[r2SCAN] MgMnMo2N4 [P2/c]: vib. entropy (50 K) = 3.2 J/(mol K), vib. entropy (100 K) = 19.2 J/(mol K), vib. entropy (200 K) = 68.0 J/(mol K), vib. entropy (298 K) = 116.8 J/(mol K), vib. entropy (600 K) = 232.0 J/(mol K), vib. entropy (1000 K) = 328.0 J/(mol K)